YTiGa [P4/nmm] by r²SCAN => CIE 1976 lightness 77, redness (a*) 2, colour coordinate b* 5, CIE 1976 a,b chroma 5
ordered Mg0.25Hg0.5Cd0.25Te [I-42m, #121], Li substituting for Cd (Li_Cd) by r2SCAN+rVV10 with HSE06 band edges => (0/-) level relative to the valence band maximum 0.03 eV, (0/-) level's depth below the conduction band minimum 1.08 eV
Fe4HfSi3 [P4/mmm, #123] by r²SCAN (remark: without LO-TO splitting) => maximum zone-center phonon frequency (no LO-TO splitting) 453 cm^-1
K4AuO4 [I4/m, #87] by r²SCAN => ⟨V_Bader⟩(K) 19.6 Å^3, ⟨V_Bader⟩(Au) 22.1 Å^3, ⟨V_Bader⟩(O) 16.2 Å^3
K2DyNpO6 [Fm-3m] by HSE (remark: 4f levels left out) => calculated E_g^dir 3.10 eV, calculated E_gap with SO coupling 2.75 eV, calculated lowest direct bandgap including spin-orbit interaction 2.75 eV
Li2PtPoO6 [Pnn2, #34] by r²SCAN => calculated E_g^dir 0.87 eV, calculated E_gap with SO coupling 0.63 eV
a-Ge34As10Se30Te26 by r2SCAN+rVV10 (remark: a learned potential made the glass; this method failed its lab check; its conductivities tend to be low) => Allen–Feldman thermal conductivity κ_AF at T = 100 K 0.134 W/mK, Allen–Feldman thermal conductivity κ_AF at T = 150 K 0.141 W/mK, Allen–Feldman thermal conductivity κ_AF at T = 200 K 0.144 W/mK, Allen–Feldman thermal conductivity κ_AF at T = 250 K 0.146 W/mK, Allen–Feldman thermal conductivity κ_AF at T = 400 K 0.148 W/mK, Allen–Feldman thermal conductivity κ_AF at T = 500 K 0.148 W/mK
ordered Mg0.25Zn0.75Te [I-42m, #121], temperature: 300, bands: hse06, carriers: electrons, doping: 18 by AMSET without the carriers' screening of phonons (r2SCAN's bands fitted to HSE06's, with spin-orbit coupling) => μ_e (AMSET, 300 K) 437 cm2/V·s, AMSET electron mobility along the second-best axis at 300 K 435 cm2/V·s, fraction of electron scattering due to polar phonons in the pure crystal at 300 K 97 %, 1/τ_POP (electrons, pure crystal, 300 K) 26.6 per ps, μ_e (AMSET, n = 10¹⁸ cm⁻³, T = 300 K) 294 cm2/V·s, n-type electrical conductivity σ (n = 10¹⁸ cm⁻³, T = 300 K, AMSET) 47 S/cm
SrIn4Se7 [Pmn21, #31] by r2SCAN+rVV10 => V_zz(Sr) -4.02 ×10²¹ V/m², η_Q(Sr) 0.37, size of the Sr NMR quadrupolar coupling C_Q 29.6 MHz, highest ν_NQR(Sr) 4.88 MHz
CaAg2NpCl8 [P2/m, #10] by r2SCAN+rVV10 => calculated E_g^dir 0.97 eV, calculated E_gap with SO coupling 0.91 eV
ordered Na0.5Li0.5AgSrS2 [Cm, #8] by BEEF-vdW => mean atomic volume 23.2 Å³/atom
Rb2NaPaTe4 [P2/m] by HSE => calculated E_g^dir 1.75 eV, calculated E_gap with SO coupling 1.41 eV, calculated lowest direct bandgap including spin-orbit interaction 1.57 eV
Sr2HgAsP [Cmc21, #36] by r2SCAN+rVV10 => electron effective mass along b 0.12 mₑ, m_e* along c 0.17 mₑ, electron mass parallel to the a-axis 0.18 mₑ
SrNb2O4 [Pbcm, #57], at 300 kelvin by r²SCAN => median group velocity v_g of the heat carriers in the most thermally resistive direction 2.9 km s⁻¹, median heat-carrier lifetime in the least thermally conductive direction 18 ps
Na2(SH)Br [P21/m, #11] by r2SCAN shifted to the HSE06 gap => direct optical absorption onset E_onset at 1 μm⁻¹ 4.70 eV, calculated excess of the optical onset over the energy gap 0.21 eV, direct optical absorption onset E_onset at 10 μm⁻¹ 5.86 eV, linear absorption coefficient (direct transitions, 589 nm) 0.00 per μm, ideal solar conversion efficiency of a 0.5 micron thick PV cell without phonon-assisted absorption 0.0 %
C4H4Al2Br6N2 [P21/c] by r2SCAN+rVV10 => distance to the convex hull 149 meV per atom, cohesive energy per atom 4.28 eV atom⁻¹, D_calc 2.82 g/cm^3